Compound & Space group & System & Method & Remark & Effective mass of electrons [mₑ] \\
\hline
ZnScMo3O8 & Cc & - & r2SCAN+U & - & 4.20 \\
triclinic C$_{18}$H$_{12}$N$_4$ & No. 2 & at 2 GPa & rVV10 & - & 0.77 \\
triclinic C$_{22}$H$_{12}$S$_4$ & No. 2 & - & r2SCAN+D3(BJ) & - & 3.36 \\
CoAsP & P21 & - & r2SCAN & - & 1.00 \\
monoclinic AuZrAsO$_5$ & No. 15 & - & AM05 & - & 0.74 \\
BaCu2(PO4)2 & P-1 & - & r2SCAN & - & 20.00 \\
Ba2SeH2 & I4/mmm & +1.6% uniaxial strain along [100] & r2SCAN & - & 0.49 \\
M-type LuTaO4 & C2/c & - & PBEsol & - & 1.52 \\
rhombohedral rubidium manganese bromide (Rb$_2$Mn$_3$Br$_8$) & No. 166 & - & r2SCAN+U+rVV10 & - & 0.36 \\
cubic francium sodium thallium fluoride (Fr$_2$NaTlF$_6$) & No. 225 & - & r2SCAN & - & 0.72 \\
trigonal MgZn$_5$Se$_2$Te$_4$ & No. 156 & - & PBEsol & - & 0.11 \\
orthorhombic Na$_2$V$_3$O$_5$(PO$_4$)$_2$ & No. 56 & - & r2SCAN+U & - & 12.00 \\
hexagonal YFI$_2$ & No. 194 & - & rVV10 & - & 0.78 \\
SrEu2I6 & P-31m & - & r2SCAN+rVV10 & - & 0.64 \\
Ruddlesden–Popper Sr3Ti2O7 & I4/mmm & -1.5% biaxial strain in the (110) plane & r2SCAN & - & 0.63 \\
hexagonal Sc(BF$_4$)$_3$ & No. 176 & - & r2SCAN & - & 12.00 \\
orthorhombic sodium niobium phosphide (Na$_7$NbP$_4$) & No. 31 & - & r2SCAN & - & 1.40 \\
rhombohedral strontium rhodium oxide (Sr$_6$Rh$_5$O$_{15}$) & No. 155 & - & r2SCAN & - & 26.00 \\
LiCe2Br6 & C2/m & - & r2SCAN+rVV10 & - & 27.00 \\
orthorhombic potassium gold arsenide (K$_2$AuAs) & No. 63 & - & r2SCAN & - & 0.32 \\
monoclinic AsSe$_2$ & No. 12 & isolated sheet, 1L & optB88-vdW & - & 0.39 \\
triclinic Li$_2$MnV(PO$_4$)$_2$(OH)$_2$ & No. 2 & - & r2SCAN+U & - & 34.00 \\
monoclinic NiSn(SO$_4$)$_2$ & No. 12 & - & r2SCAN+U & - & 11.00 \\
monoclinic C$_{40}$H$_{32}$N$_2$O$_2$ & No. 5 & - & r2SCAN+rVV10 & - & 8.30 \\
TlIn4Br5 & Immm & - & r2SCAN+rVV10 & - & 0.29 \\
orthorhombic SbO$_2$ & No. 52 & - & r2SCAN & - & 0.81 \\
monoclinic potassium uranium iodide (KUI$_6$) & No. 12 & - & r2SCAN+rVV10 & - & 9.20 \\
orthorhombic SbP$_5$O$_{14}$ & No. 62 & - & r2SCAN & - & 2.50 \\
tetragonal magnesium manganese selenide (MgMnSe$_2$) & No. 115 & - & r2SCAN+rVV10 & - & 0.78 \\
tetragonal NaAlGeSe$_4$ & No. 82 & - & PBEsol & - & 0.55 \\
monoclinic Cs$_5$RbZnCoO$_5$ & No. 8 & - & r2SCAN+U+rVV10 & - & 0.48 \\
monoclinic In$_2$Ga$_3$P$_4$Sb & No. 8 & +2.4% [010] uniaxial strain & r2SCAN & doubtful & 0.08 \\